* ZrTiZn (space group P4/nmm, #129): DFT-HSE06 unit cell volume 110.0 Å³, number of atoms in the cell 6
* In$_{3}$Bi$_{2}$SbS$_{6}$ (space group Cm, #8): r2SCAN+rVV10 unit cell volume (Z = 2) 639.9 Å³, volume per atom 26.66 Å³